First-principles data

LaNb2O6 in Pnma by DFT-r2SCAN (remark: the magnetic order is undecided) -> net spin moment 0.00 μB per atom